First-principles data

SnSr₂Ge₂ (space group #65) by r2SCAN → (ρλ)_max (worst transport axis) 29.0 ×10⁻¹⁶ Ω m²
Ga₉Co₁₃ (space group #12) by r2SCAN → (ρλ)_max (worst transport axis) 21.1 ×10⁻¹⁶ Ω m², transport spin polarization 90 %
Pd2PtAgAu4 (space group P4/mmm) by r2SCAN → (ρλ)_max (worst transport axis) 12.3 ×10⁻¹⁶ Ω m²
RhMnNi₂O₆ (space group #146) by r2SCAN+U → (ρλ)_max (worst transport axis) 46.0 ×10⁻¹⁶ Ω m², transport spin polarization 100 %
Co₆ZrSi₄ (space group #187) by r2SCAN → (ρλ)_max (worst transport axis) 36.2 ×10⁻¹⁶ Ω m²
Mo₃Ho₂Si₄ (space group #14) by r2SCAN → (ρλ)_max (worst transport axis) 62.9 ×10⁻¹⁶ Ω m²
Ag2Co2F7 (space group I41/amd) by r2SCAN+U → (ρλ)_max (worst transport axis) 110 ×10⁻¹⁶ Ω m²
NiBa₂Sb₂ (space group #12) by r2SCAN+rVV10 → (ρλ)_max (worst transport axis) 156 ×10⁻¹⁶ Ω m²
Pd₂FeTe₆ (space group #12) by r2SCAN+rVV10 → (ρλ)_max (worst transport axis) 26.0 ×10⁻¹⁶ Ω m²
Pt₃Pd₂Ca (space group #191) by r2SCAN → (ρλ)_max (worst transport axis) 14.8 ×10⁻¹⁶ Ω m²
Cu₇Mg₂Ca₃ (space group #166) by r2SCAN → (ρλ)_max (worst transport axis) 15.6 ×10⁻¹⁶ Ω m²
PtCaBaSi₃ (space group #69) by r2SCAN → (ρλ)_max (worst transport axis) 63.2 ×10⁻¹⁶ Ω m²
Ga₂CuNiLi₄ (space group #115) by r2SCAN → (ρλ)_max (worst transport axis) 10.3 ×10⁻¹⁶ Ω m²
Zn₂La₅O₂ (space group #46) by r2SCAN+rVV10 → (ρλ)_max (worst transport axis) 51.8 ×10⁻¹⁶ Ω m²
ordered Ti₂In₂.₅Al₀.₅ (space group #83) by r2SCAN → (ρλ)_max (worst transport axis) 40.8 ×10⁻¹⁶ Ω m²
YZr2N3 (space group I4/mmm) by r2SCAN → (ρλ)_max (worst transport axis) 15.3 ×10⁻¹⁶ Ω m²
Al₂Ni₈Sb (space group #12) by r2SCAN → (ρλ)_max (worst transport axis) 11.4 ×10⁻¹⁶ Ω m²
OsReV₆ (space group #123) by r2SCAN → (ρλ)_max (worst transport axis) 7.96 ×10⁻¹⁶ Ω m²
NiHf₂P (space group #11) by r2SCAN → (ρλ)_max (worst transport axis) 41.7 ×10⁻¹⁶ Ω m²
V5Mo (space group C2/m) by r2SCAN → (ρλ)_max (worst transport axis) 10.8 ×10⁻¹⁶ Ω m²
Sn₄Co₂Sc₃ (space group #12) by r2SCAN → (ρλ)_max (worst transport axis) 41.5 ×10⁻¹⁶ Ω m²
CuTeSe₄ (space group #13) by r2SCAN+rVV10 → (ρλ)_max (worst transport axis) 52.2 ×10⁻¹⁶ Ω m²
Mg₄ScLa₃ (space group #123) by r2SCAN → (ρλ)_max (worst transport axis) 55.8 ×10⁻¹⁶ Ω m², transport spin polarization -20 %
Mo₄Zr₃ (space group #139) by r2SCAN → (ρλ)_max (worst transport axis) 20.3 ×10⁻¹⁶ Ω m²
CoPt2O6 (space group P-31m) by r2SCAN+U → (ρλ)_max (worst transport axis) 158 ×10⁻¹⁶ Ω m², transport spin polarization -98 %
NbHf₃C₄ (space group #65) by r2SCAN → (ρλ)_max (worst transport axis) 14.9 ×10⁻¹⁶ Ω m²
CrAg₃Cl₂F₆ (space group #12) by r2SCAN+U → (ρλ)_max (worst transport axis) 175 ×10⁻¹⁶ Ω m², transport spin polarization 94 %
Ba4Ir3Ag (space group Pm) by r2SCAN → (ρλ)_max (worst transport axis) 196 ×10⁻¹⁶ Ω m²
Ag₂PtIrLa₄ (space group #10) by r2SCAN → (ρλ)_max (worst transport axis) 24.9 ×10⁻¹⁶ Ω m²